LDA run on 2H-GaS, +2.4% [1-100]/[0001] shear strain (remark: without LO-TO splitting) finished: ω_max(Γ) = 369 cm^-1; vs lab value: unstrained GaS (β, P63/mmc): highest zone-centre phonon 357.6 cm⁻¹ (298 K, A1g mode, Raman)